* BaSeO4 (space group Pnma): DD-RSH-CAM calculated electronic band gap from the dielectric-dependent range-separated hybrid DD-RSH-CAM 8.75 eV